rutile-type TiO2(100) with a Ga(010) overlayer by r²SCAN+rVV10 => spacing 1.54 Å
corundum-type Ga2O3(0001) with a Cr(110) overlayer by r²SCAN+rVV10 => spacing 1.90 Å
Hf-ended SrHfO3(101) with a Zn(0001) overlayer by r²SCAN+rVV10 => spacing 2.53 Å
MgWO4(010) with a Cu3Au(111) overlayer by r²SCAN+rVV10 => spacing 2.31 Å